First-principles data

At the r2SCAN level, orthorhombic Sm3Co6Sn5 (No. 71) shows a hull distance of 83 meV atom⁻¹, a density of states at the Fermi energy of 0.66 per eV per atom, a bare electronic specific heat coefficient γ of 21.7 mJ/(mol K²), a density of 8.68 g/cm3, a net magnetic moment excluding 4f moments of 0.00 μB per formula unit and a formation enthalpy with spin-orbit coupling of -0.336 eV per atom.